Compound; Space group; System; Method; Remark; Result
orthorhombic Cu₆TiZn₆; Immm; -; r²SCAN; -; "electrons per atom (filled shells, Ti 3d) 3.1; band centre from the Fermi level (filled shells, Ti 3d) -1.28 eV; electrons per atom (filled shells, Cu 3d) 9.8; band centre from the Fermi level (filled shells, Cu 3d) -3.29 eV; electrons per atom (filled shells, Zn 3d) 10; band centre from the Fermi level (filled shells, Zn 3d) -7.48 eV"
cubic antiperovskite Ca₃OSi; -; -; r²SCAN; -; "field gradient Vzz (Ca) -3.89 ×10²¹ V/m²; field gradient's asymmetry (Ca) 0.00; quadrupole coupling size (Ca) 3.84 MHz; highest NQR line (Ca) 0.822 MHz; field gradient Vzz (Si) 0.00 ×10²¹ V/m²; field gradient Vzz (O) 0.00 ×10²¹ V/m²"
orthorhombic AgPb₂S₅U; Cmc2₁; -; r²SCAN+rVV10; -; "electron density of states mass 6.9 m_e; effective density of conduction states at 300 K 4.5e+20 per cm³; distance to the next conduction band of its spin 0.00 eV; hole mass 1.9 m_e; hole density of states mass 3.1 m_e; effective density of valence states at 300 K 1.3e+20 per cm³"
AlN; -; H-Zn pair (Hᵢ–Zn(Al)); HSE06; -; "binding energy (positive if they attract) (Zn_Al(0) + H_i(+1) → Zn_Al–H_i(+1)) 0.48 eV; binding energy (positive if they attract) (Zn_Al(-1) + H_i(+1) → Zn_Al–H_i(0)) 1.29 eV; binding energy (positive if they attract) (Zn_Al(-1) + H_i(-1) → Zn_Al–H_i(-2)) -0.40 eV"
orthorhombic As₃NiSr₂; Fmmm; -; r²SCAN; -; "nearest neighbours (Ni–As) 2.26 Å; nearest neighbours (Sr–As) 3.12 Å"
triclinic Ca₂LaO₆Ru; P1̄; on the lattice of Ba2LaRuO6; LDA; doubtful: the cells may differ in a second way, such as a distortion that only some of them made, so their differences needn't come from the stated change; calculated band gap 0.22 eV
NbPd6Zn; P4/mmm; -; r²SCAN; -; "plasma energy (a) 3.8 eV; plasma energy (c) 2.6 eV"
cubic AuZn₂Zr; Fm3̄m; -; r²SCAN; -; net moment 0.00 μB/atom
YPd₃(100) (Pm3̄m) contact on lead tetrafluoride (001) (I4/mmm); -; -; r²SCAN+rVV10 with HSE06 band edges; this method failed a lab check: a barrier's change between two metals on one substrate; "electron barrier 0.04 eV; hole barrier 3.72 eV"
monoclinic Hf₃Ni₂Zr₂; C2/m; -; r²SCAN; -; "interband ε2 (0.5 eV) 77; interband ε2 (0.75 eV) 51; interband ε2 (1 eV) 38; interband ε2 (1.25 eV) 33; interband ε2 (1.5 eV) 29; interband ε2 (2 eV) 21"
orthorhombic HSi₃₆W₁₈; Pmm2; no spin; r²SCAN; -; "density 9.86 g/cm³; cohesive energy 5.98 eV/atom; states at Fermi level 0.069 per eV per atom"
amorphous Co42Fe23B21Si14; -; -; r²SCAN; "a learned potential made the glass; this method failed its lab check"; vibrational thermal conductivity at 300 K 0.86 W/(m K)